DFT results

Formula & Symmetry & Case & Theory & Result & measured \\
\hline
SrMg$_2$As$_2$ & P-3m1 & - & DFT (PBEsol) & stiffness matrix element C33 89.37 GPa; stiffness matrix element C44 41.93 GPa; VRH Poisson's ratio 0.205; polycrystalline P-wave velocity 5.115 km/s; shear sound speed (polycrystalline) 3.115 km/s; θ$_D$^el 352.1 K & - \\
Al$_2$TaRu$_3$ & P4/mmm & - & DFT (PBEsol) & stiffness matrix element C33 406.4 GPa; stiffness matrix element C44 108.0 GPa; unscreened plasma energy averaged over polarisation directions 4.902 eV; ω$_p$ (basal plane) 4.987 eV; Drude plasma frequency for light polarized along c 4.728 eV; ρ × λ (directional average) 13.63 10⁻¹⁶ Ω m² & - \\
InBPSb & R3m & +3% isotropic strain within the (0001) plane & DFT (PBEsol) & stiffness matrix element C33 163.4 GPa; stiffness matrix element C44 36.92 GPa; strain energy 18.33 meV/atom; direction-averaged in-plane stress σ$_{ip}$ (positive for tension) 4.462 GPa; VRH Poisson's ratio 0.220; polycrystalline P-wave velocity 4.828 km/s & - \\
NaNCO & R3m & - & DFT (PBEsol) & stiffness matrix element C33 94.21 GPa; stiffness matrix element C44 0.49 GPa; VRH Poisson's ratio 0.406 & - \\
SrGaSnH & P3m1 & +1.5% strain applied along the [0001] axis & DFT (PBEsol) & stiffness matrix element C33 51.67 GPa; stiffness matrix element C44 30.48 GPa; strain energy 0.673 meV/atom; applied uniaxial stress (σ > 0 for tension) 0.705 GPa; VRH Poisson's ratio 0.196; polycrystalline P-wave velocity 4.010 km/s & - \\
Hf2TiC3 & P-3m1 & - & DFT (PBEsol) & stiffness matrix element C33 475.5 GPa; stiffness matrix element C44 195.9 GPa; unscreened plasma energy averaged over polarisation directions 3.585 eV; ω$_p$ (basal plane) 3.525 eV; Drude plasma frequency for light polarized along c 3.702 eV; ρ × λ (directional average) 25.15 10⁻¹⁶ Ω m² & - \\
ferroelectric LiNbO3 & R3c & at 4 GPa & DFT (PBEsol) & stiffness matrix element C33 256.3 GPa; stiffness matrix element C44 70.98 GPa; VRH Poisson's ratio 0.270; polycrystalline P-wave velocity 6.959 km/s; shear sound speed (polycrystalline) 3.908 km/s; θ$_D$^el 597.4 K & LiNbO3 (R3c) at ambient pressure: C33 = 245 GPa (single crystal, constant field), C44 = 60 GPa (single crystal), longitudinal speed of sound = 6570 m/s, transverse speed of sound = 3600 m/s (single crystal, quasi-shear wave, about 5 deg from Z axis in Y-Z plane), Debye temperature = 569.2 K (293 K, from elastic constants, Hill average from single-crystal elastic constants, resonance); LiNbO3 (trigonal, R3c) at ambient pressure: Poisson's ratio = 0.261 (single crystal, 298 K, Hill average of single-crystal constants, adiabatic, ultrasonic pulse) \\
HfSiO$_4$ (hafnium silicate) & I4$_1$/amd & pressurized to 12 GPa & DFT (PBEsol) & stiffness matrix element C33 550.2 GPa; stiffness matrix element C44 117.7 GPa; VRH Poisson's ratio 0.321; polycrystalline P-wave velocity 7.776 km/s; shear sound speed (polycrystalline) 3.996 km/s; θ$_D$^el 613.0 K & - \\
PtCuAl$_3$ & P3m1 & - & DFT (r2SCAN) & stiffness matrix element C33 317.6 GPa; stiffness matrix element C44 78.88 GPa; unscreened plasma energy averaged over polarisation directions 5.364 eV; ω$_p$ (basal plane) 5.627 eV; Drude plasma frequency for light polarized along c 4.795 eV; ρ × λ (directional average) 16.82 10⁻¹⁶ Ω m² & - \\
PtS & P42/mmc & at 10 GPa & DFT (PBEsol) & stiffness matrix element C33 409.3 GPa; stiffness matrix element C44 20.06 GPa; VRH Poisson's ratio 0.436; polycrystalline P-wave velocity 4.544 km/s; shear sound speed (polycrystalline) 1.528 km/s; θ$_D$^el 200.8 K & - \\
D022 tantalum trialuminide & - & - & DFT (PBEsol) & stiffness matrix element C33 291.1 GPa; stiffness matrix element C44 109.8 GPa; highest phonon frequency at q = 0 for the cell used in the calculation 397.8 cm⁻¹; VRH Poisson's ratio 0.188; polycrystalline P-wave velocity 6.400 km/s; shear sound speed (polycrystalline) 3.966 km/s & - \\
In$_2$AlN$_3$ & P-3m1 & - & DFT (PBEsol) & stiffness matrix element C33 422.9 GPa; stiffness matrix element C44 111.3 GPa; VRH Poisson's ratio 0.257; polycrystalline P-wave velocity 6.945 km/s; shear sound speed (polycrystalline) 3.973 km/s; θ$_D$^el 588.5 K & - \\
TaSiC$_2$ & P-4m2 & - & DFT (PBEsol) & stiffness matrix element C33 334.7 GPa; stiffness matrix element C44 64.49 GPa; VRH Poisson's ratio 0.339; polycrystalline P-wave velocity 6.356 km/s; shear sound speed (polycrystalline) 3.138 km/s; θ$_D$^el 456.5 K & - \\
LuVS$_4$ & I4$_1$/amd & - & DFT (PBEsol) & stiffness matrix element C33 132.4 GPa; stiffness matrix element C44 23.25 GPa; VRH Poisson's ratio 0.340; polycrystalline P-wave velocity 4.671 km/s; shear sound speed (polycrystalline) 2.298 km/s; θ$_D$^el 272.6 K & - \\
CdZnS2 & P-4m2 & -1.2% biaxial strain in the (001) plane & DFT (PBEsol) & stiffness matrix element C33 100.4 GPa; stiffness matrix element C44 33.37 GPa; strain energy 1.633 meV/atom; VRH Poisson's ratio 0.353; polycrystalline P-wave velocity 4.743 km/s; shear sound speed (polycrystalline) 2.262 km/s & - \\
CaCu5-type YCu$_5$ & - & - & DFT (PBEsol) & stiffness matrix element C33 216.3 GPa; stiffness matrix element C44 50.91 GPa; VRH Poisson's ratio 0.323; polycrystalline P-wave velocity 4.964 km/s; shear sound speed (polycrystalline) 2.538 km/s; θ$_D$^el 348.7 K & - \\
La$_2$Bi & I4/mmm & - & DFT (PBEsol) & stiffness matrix element C33 109.3 GPa; stiffness matrix element C44 25.72 GPa; VRH Poisson's ratio 0.262; polycrystalline P-wave velocity 3.362 km/s; shear sound speed (polycrystalline) 1.911 km/s; θ$_D$^el 197.8 K & - \\
TiWN & I4$_1$md & - & DFT (PBEsol) & stiffness matrix element C33 352.6 GPa; stiffness matrix element C44 114.0 GPa; unscreened plasma energy averaged over polarisation directions 3.582 eV; ω$_p$ (basal plane) 3.798 eV; Drude plasma frequency for light polarized along c 3.104 eV; ρ × λ (directional average) 12.86 10⁻¹⁶ Ω m² & - \\
HfZr$_2$CN$_2$ & P-3m1 & - & DFT (r2SCAN) & stiffness matrix element C33 440.7 GPa; stiffness matrix element C44 185.4 GPa; unscreened plasma energy averaged over polarisation directions 6.418 eV; ω$_p$ (basal plane) 6.766 eV; Drude plasma frequency for light polarized along c 5.655 eV; ρ × λ (directional average) 10.33 10⁻¹⁶ Ω m² & - \\
TiRuAgCu & I-4m2 & - & DFT (PBEsol) & stiffness matrix element C33 261.2 GPa; stiffness matrix element C44 93.50 GPa; unscreened plasma energy averaged over polarisation directions 2.720 eV; ω$_p$ (basal plane) 2.399 eV; Drude plasma frequency for light polarized along c 3.268 eV; ρ × λ (directional average) 27.35 10⁻¹⁶ Ω m² & - \\
SnZrSe4 & I-4 & - & DFT (PBEsol) & stiffness matrix element C33 26.69 GPa; stiffness matrix element C44 9.40 GPa; VRH Poisson's ratio 0.298; polycrystalline P-wave velocity 2.147 km/s; shear sound speed (polycrystalline) 1.151 km/s; θ$_D$^el 122.7 K & - \\
NbMo$_3$N$_4$ & P-6m2 & - & DFT (r2SCAN) & stiffness matrix element C33 742.0 GPa; stiffness matrix element C44 242.8 GPa; VRH Poisson's ratio 0.236; polycrystalline P-wave velocity 8.638 km/s; shear sound speed (polycrystalline) 5.078 km/s; θ$_D$^el 772.7 K & - \\
ordered Sc$_{0.5}$In$_{0.5}$N & P3m1 & - & DFT (PBE) & stiffness matrix element C33 162.7 GPa; stiffness matrix element C44 47.27 GPa; VRH Poisson's ratio 0.335; polycrystalline P-wave velocity 6.167 km/s; shear sound speed (polycrystalline) 3.072 km/s; θ$_D$^el 413.4 K & - \\
ordered ZnS$_{0.5}$Se$_{0.5}$ & P3m1 & - & DFT (PBEsol) & stiffness matrix element C33 136.4 GPa; stiffness matrix element C44 25.40 GPa; VRH Poisson's ratio 0.311; polycrystalline P-wave velocity 4.814 km/s; shear sound speed (polycrystalline) 2.521 km/s; θ$_D$^el 305.3 K & - \\
AlBP$_2$ & R3m & - & DFT (PBEsol) & stiffness matrix element C33 283.4 GPa; stiffness matrix element C44 61.06 GPa; VRH Poisson's ratio 0.227; Vickers hardness predicted by an empirical model 10.91 GPa; polycrystalline P-wave velocity 8.834 km/s; shear sound speed (polycrystalline) 5.253 km/s & - \\
Sc$_2$InN$_3$ & I4/mmm & +2.4% strain applied along the [001] axis & DFT (PBEsol) & stiffness matrix element C33 260.3 GPa; stiffness matrix element C44 132.5 GPa; strain energy 5.078 meV/atom; applied uniaxial stress (σ > 0 for tension) 5.765 GPa; VRH Poisson's ratio 0.221; polycrystalline P-wave velocity 7.840 km/s & - \\
TiTa$_2$NbGe$_4$ & I-4m2 & - & DFT (PBEsol) & stiffness matrix element C33 366.9 GPa; stiffness matrix element C44 25.63 GPa; VRH Poisson's ratio 0.326; polycrystalline P-wave velocity 4.950 km/s; shear sound speed (polycrystalline) 2.518 km/s; θ$_D$^el 324.3 K & - \\
delafossite CuRhO$_2$ & R-3m & - & DFT (PBEsol) & stiffness matrix element C33 424.0 GPa; stiffness matrix element C44 27.12 GPa; VRH Poisson's ratio 0.387; polycrystalline P-wave velocity 5.916 km/s; shear sound speed (polycrystalline) 2.544 km/s; θ$_D$^el 378.7 K & - \\
SrZnPF & P4/nmm & - & DFT (PBEsol) & stiffness matrix element C33 92.22 GPa; stiffness matrix element C44 38.17 GPa; VRH Poisson's ratio 0.257; polycrystalline P-wave velocity 4.943 km/s; shear sound speed (polycrystalline) 2.826 km/s; θ$_D$^el 358.6 K & - \\
ordered Hf$_{0.75}$Zr$_{0.25}$N & P-6m2 & - & DFT (PBEsol) & stiffness matrix element C33 561.7 GPa; stiffness matrix element C44 136.4 GPa; VRH Poisson's ratio 0.243; polycrystalline P-wave velocity 6.398 km/s; shear sound speed (polycrystalline) 3.730 km/s; θ$_D$^el 545.6 K & - \\
ordered AlP$_{0.5}$As$_{0.5}$ & P-4m2 & +3% isotropic strain within the (001) plane & DFT (PBEsol) & stiffness matrix element C33 94.24 GPa; stiffness matrix element C44 55.49 GPa; strain energy 13.31 meV/atom; direction-averaged in-plane stress σ$_{ip}$ (positive for tension) 3.198 GPa; VRH Poisson's ratio 0.252; polycrystalline P-wave velocity 6.487 km/s & - \\
CN2Nb2W & P-6m2, #187 & - & DFT (PBEsol) & stiffness matrix element C33 735.9 GPa; stiffness matrix element C44 214.2 GPa; unscreened plasma energy averaged over polarisation directions 2.585 eV; ω$_p$ (basal plane) 3.067 eV; Drude plasma frequency for light polarized along c 1.113 eV; ρ × λ (directional average) 24.33 10⁻¹⁶ Ω m² & - \\